Computed values

crystal  symmetry  functional  result
tetragonal CdZn5S6  P-4m2  PET-OMat-S (machine-learned potential)  conventional cell volume (12 atoms) 253.3 Å³
tetragonal LaHgSbO  P4/nmm  DFT-r2SCAN  unit cell volume 186.1 Å³; number of formula units Z 2
orthorhombic TiMo  Cmmm  rVV10  conventional cell volume (4 atoms) 64.97 Å³
hexagonal RaMo3Se3  P63/m  r2SCAN+rVV10  conventional cell volume 322.8 Å³; number of formula units Z 2
tetragonal ErOF  P4/nmm  MACE-MPA-0 (machine-learned potential)  cell volume V 69.29 Å³; number of formula units Z 2
monoclinic LaYO3  C2/m  DFT (LDA)  volume of the unit cell 286.4 Å³; number of atoms in the cell 20; volume per atom 14.32 Å³
tetragonal Tl9CmTe6  I4/m  r2SCAN+rVV10  unit cell volume 1043 Å³; number of atoms in the cell 32; volume per atom 32.58 Å³
rhombohedral LuGaAl2O6  R3m  MACE-MPA-0+D3(BJ) (machine-learned potential)  cell volume V (hexagonal axes) 316.9 Å³; number of atoms in the cell 30
trigonal NaPSeTe  P3m1  MACE-MPA-0 (machine-learned potential)  volume of the unit cell 125.7 Å³; number of formula units Z 1; volume per atom 31.42 Å³
Tl3SbSe3  R3m  DFT-PBEsol  unit cell volume (hexagonal axes, Z = 3) 609.5 Å³
rhombohedral Sc3InS6  R3  r2SCAN+rVV10  cell volume V (hexagonal axes) 637.8 Å³; number of atoms in the cell 30
rhombohedral CsIrS2  R3m  DFT-r2SCAN  volume of the conventional unit cell (hexagonal axes, 12 atoms) 270.5 Å³
orthorhombic V4WCr3N4  Amm2  DFT-PBEsol  unit cell volume 235.3 Å³; number of atoms in the cell 24; volume per atom 9.805 Å³
Ru4Rh2NiAl7  C2/m  DFT-PBEsol  unit cell volume (28 atoms) 362.0 Å³; volume per atom 12.93 Å³
CsCl-type TiFe  -  EAM (force field)  unit cell volume 28.14 Å³; number of formula units Z 1
hcp Co  P63/mmc  DFT-PBEsol  unit cell volume (2 atoms) 20.65 Å³